{"compound": "Pb4TeF6", "space_group": "R-3m, #166", "method": "HSE06 with spin-orbit coupling", "ΔEg (smallest vertical gap minus band gap, HSE06 with SOC) [eV]": 0.55, "Eg(HSE06) − Eg(HSE06+SOC) [eV]": 0.73}
{"compound": "K2Cu3AlTe4", "space_group": "C222, #21", "method": "HSE06 with spin-orbit coupling", "ΔEg (smallest vertical gap minus band gap, HSE06 with SOC) [eV]": 0.06, "Eg(HSE06) − Eg(HSE06+SOC) [eV]": 0.20}